Computed values

Formula & Space group & Case & observed & Functional & Remark & Result \\
\hline
C$_6$H$_{18}$Cl$_2$MnN$_{18}$O$_4$ & P3, trigonal & - & - & HSE06 & - & computed electronic band gap 5.07 eV \\
Ba$_2$Au$_3$Al$_5$ & Ibam, orthorhombic & - & - & r2SCAN & - & minimum gold–aluminum bond distance d$_{min}$ 2.64 Å; minimum barium–aluminum bond distance d$_{min}$ 3.46 Å \\
rocksalt manganese sulfide & - & - & ordered moment 5 μB (α, for Mn, 4.2 K) & r²SCANh & - & spin moment per Mn atom 4.40 μ_B \\
Y4GeSe2 & Cmcm & - & - & r²SCAN+rVV10 & - & V/N 25.4 Å³/atom \\
Zr$_3$PdIn$_4$ & P4/mmm, tetragonal & - & - & r2SCAN & - & computed electronic band gap 0.00 eV \\
NiAs-type BaO & P63/mmc & Ba vacancy, in the growth that favours it most & - & r²SCAN with HSE06 band edges & - & E$_f$(q = 0, E$_F$ = E$_{VBM}$) 3.10 eV; E$_f$(q = -1, E$_F$ = E$_{VBM}$) 3.36 eV; E$_f$(q = -2, E$_F$ = E$_{VBM}$) 4.08 eV \\
Ca3Sb2Te2S4 & R-3m & - & - & r²SCAN+rVV10 & - & Sb-site V$_{zz}$ 0.54 ×10²¹ V/m²; asymmetry parameter η of the Sb EFG tensor 0.00; Sb NQCC (absolute value) 7.06 MHz; highest NQR transition frequency for Sb 2.12 MHz; Te-site V$_{zz}$ 0.76 ×10²¹ V/m²; asymmetry parameter η of the Te EFG tensor 0.00 \\
NbMnRuGa & F-43m & - & - & r2SCAN & - & K$_0$ 177 GPa \\
Ra$_2$CeTaO$_6$ & C2/m, monoclinic & - & - & r²SCAN+U & - & computed smallest valence-to-conduction band separation at the same k-point 0.99 eV; computed band gap with SOC 0.94 eV \\
Cs$_2$GeOS$_2$ & C2/m, monoclinic & - & - & r²SCAN+rVV10 & - & minimum germanium–oxygen bond distance d$_{min}$ 1.85 Å; minimum germanium–sulfur bond distance d$_{min}$ 2.15 Å; minimum cesium–oxygen bond distance d$_{min}$ 3.38 Å; minimum cesium–sulfur bond distance d$_{min}$ 3.43 Å \\
LiTlNd$_2$Mo$_4$O$_{16}$ & C2/c, monoclinic & Nd on the Li site (Nd$_{Li}$) & - & r²SCAN with HSE06 band edges & further charges may be stable & number of unpaired non-4f electrons (q = +2) 0.00; number of unpaired non-4f electrons (q = +1) 1; number of unpaired non-4f electrons (q = 0) 0.00 \\
double perovskite LiPr$_2$OsO$_6$ & - & - & - & r2SCAN & - & K$_0$ 117 GPa \\
MnCr$_2$VTe$_6$ & R$\bar{3}$, rhombohedral & - & - & r²SCAN with spin-orbit coupling, self-consistent & - & K (self-consistent r2SCAN+SOC) 3.64 MJ/m³ \\
Ca$_4$CoHf$_6$Ti$_5$O$_{27}$F & P1, triclinic & - & - & HSE06 & - & computed electronic band gap 4.43 eV \\
perovskite YGaO3 & Pnma & Y vacancy & - & HSE06 & - & (3-/+) thermodynamic transition level above the valence band edge 1.80 eV; (3-/+) thermodynamic transition level below the conduction band edge 4.02 eV \\
K₂ZnGeS₄ & I4̄ & - & - & r²SCAN+rVV10 & - & Ge 4p electron count per atom (filled states) 2.2; S 3p electron count per atom (filled states) 4.9; normalized first moment of the occupied S 3p projected density of states about the VBM -1.86 eV \\
CoP & Cmc21 & - & - & r2SCAN & - & minimum cobalt–phosphorus bond distance d$_{min}$ 2.15 Å \\
PbPd$_2$O$_4$ & I4$_1$/a, tetragonal & - & - & r2SCAN & - & D(E$_F$) with spin-orbit interaction 0.45 per eV per atom \\
MnIrPt$_6$ & I4/mmm, tetragonal & - & - & HSE06 & - & mean density of states in a window of roughly ±0.4 eV centred on E$_F$ 0.781 states/eV per atom; largest atomic spin magnetic moment 4.451 μ_B \\
Sr$_2$MoO$_4$ & Immm, orthorhombic & - & - & r²SCAN+U & - & plasma energy 2.37 eV; rms electron group velocity at E$_F$ 5.67 ×10⁵ m/s; λ × ρ$_0$ 49.7 ×10⁻¹⁶ Ω m²; min. plasma freq. 0.16 eV; maximum Drude plasma frequency 4.09 eV; product of bulk resistivity and mean free path (ρ$_{0λ}$) along the optimal axis 16.7 ×10⁻¹⁶ Ω m² \\
Sc$_4$SnGeC & Cmcm, orthorhombic & - & - & r2SCAN & - & imaginary part of the dielectric constant due to interband transitions at 3 eV 12; imaginary part of the dielectric constant due to interband transitions at 5 eV 9.1 \\
Sc$_8$Fe$_2$Zn & Imm2, orthorhombic & - & - & r2SCAN & - & Fe-site V$_{zz}$ -6.52 ×10²¹ V/m²; asymmetry parameter η of the Fe EFG tensor 0.32; Zn-site V$_{zz}$ -3.61 ×10²¹ V/m²; asymmetry parameter η of the Zn EFG tensor 0.04; Zn NQCC (absolute value) 10.7 MHz; highest NQR transition frequency for Zn 3.19 MHz \\
HfIrAu & I4mm, tetragonal & - & - & r2SCAN & - & imaginary part of the dielectric constant due to interband transitions at 3 eV 14; imaginary part of the dielectric constant due to interband transitions at 5 eV 15 \\
LiScBr$_4$ & P2/m, monoclinic & - & - & r²SCAN+rVV10 & - & energy above hull (E$_{hull}$) 12 meV atom⁻¹; cohesive energy of the solid 3.83 eV per atom; D$_{calc}$ 3.88 g/cm3 \\
K$_3$SmDy$_2$S$_6$ & C2/m, monoclinic & - & - & r²SCAN+rVV10 & - & mean Bader charge on potassium atoms 0.80 e; mean Bader charge on samarium atoms 1.95 e; mean Bader charge on dysprosium atoms 1.97 e; mean Bader charge on sulfur atoms -1.38 e \\
Cr$_2$Ni$_9$As & P$\bar{1}$, triclinic & - & - & r2SCAN & - & heat of formation 0.00 eV per atom \\
Ca$_6$N$_3$HBr$_2$ & P$\bar{3}$m1, trigonal & - & - & r²SCAN shifted to the HSE06 gap & - & threshold energy for direct absorption of 1 per micrometer 3.44 eV; computed optical absorption onset relative to E$_g$ 0.13 eV; threshold energy for direct absorption of 10 per micrometer 3.71 eV; coefficient of direct absorption for 589 nm light 0.00 per μm; ideal solar conversion efficiency of a 0.5 micron thick PV cell without phonon-assisted absorption 1.7 % \\
C$_{19}$H$_{13}$N & P$\bar{1}$, triclinic & - & - & r²SCAN + spin-orbit coupling & - & spin splitting of the valence band 0.00 meV; VB spin-splitting coefficient α 0.00 eV Å; spin-splitting energy ΔE (CB) 0.00 meV; k-linear conduction-band spin-splitting coefficient 0.00 eV Å \\
Sr$_3$Co$_2$O$_6$ & C2/m, monoclinic & - & - & r²SCAN+U & - & heat of formation -2.26 eV per atom \\
SrPt$_2$GaSi & P4/nmm, tetragonal & - & - & r2SCAN & - & computed band gap with SOC 0.00 eV \\
Ba$_4$In$_2$Te$_2$Se$_5$ & P4/mbm, tetragonal & substitutional N impurity at the Te site (N$_{Te}$) & - & r²SCAN+rVV10 with HSE06 band edges & - & zero-phonon transition energy for electron capture by the q = 0 defect 1.50 eV; lattice reorganization energy λ (e⁻ capture, initial q = 0) 0.56 eV; mean phonon energy ħω for electron capture at q = 0 26 meV; lower limit of the Huang-Rhys parameter for electron capture at q = 0 21.5; classical CC-diagram barrier to nonradiative electron trapping by a defect of charge 0 0.40 eV; luminescence band maximum for radiative capture of an electron by the defect with charge 0 0.94 eV \\
ScTi2Zn6 & P6/mmm & - & - & r2SCAN & - & average Bader volume of Sc 11.4 Å³; average Bader volume of Ti 12.2 Å³; average Bader volume of Zn 17.5 Å³ \\